Calculated properties

crystal; symmetry; system; functional; remark; result
Ba(OH)Br·2H2O; #129; -; r2SCAN+rVV10; -; theoretical minimum direct band gap 5.42 eV
Lu2AgHg; #225; -; r2SCAN+rVV10, with independent particles; -; "thin-film extinction coefficient (k) at λ = 365 nm 2.00; refractive index n of the film at 365 nm 2.24"
C12H10O2PbS2 (0 0 1); #14; H-terminated, with H (out of HO), half a layer of H2C4, O (out of HO), C and C beneath; r2SCAN+rVV10; -; displacement of surface hydrogen atoms away from the middle of the slab 0.32 angstrom
P42/nmc HgI2(001) on P63/mmc MoSe2(0001); -; -; r2SCAN+rVV10 with HSE06 band edges; -; "VBO (film relative to the substrate) -0.851 eV; CBO (film relative to the substrate) -0.483 eV"
Bi3AsS6; #36; -; HSE06+SOC; -; intrinsic carrier conc. (T = 900 K) 1.1e+17 cm⁻³
film of Pt(100) on YPd3(100), fit 4; -; -; r2SCAN+rVV10; -; "work of separation (WoS) 4.83 J/m2; shortest nearest-neighbor distance across the interface 2.88 angstrom; work function difference (film minus the substrate) 2.09 eV"
Rb2Li14Pb3O14; Immm; O vacancy, site 8m at 0.29 0 0.25; r2SCAN with HSE06 band edges; further charges may be stable; "zero-phonon line energy E_ZPL for capture of an electron by the defect with charge +2 1.74 eV; structural relaxation energy after a defect of charge +2 captures an electron 1.12 eV; average vibrational quantum for electron capture by a centre of charge +2 44 meV; Huang–Rhys factor S (lower bound, electron capture, q = +2) 25.6; classical ΔE_b for nonradiative electron capture at charge +2 0.09 eV"
PoS; #1; -; r2SCAN+SOC; -; "valence-band spin splitting Δ_v 110 meV; spin-orbit-induced spin splitting in the conduction band 110 meV; spin-splitting coefficient α_CB 1.1 eV Å"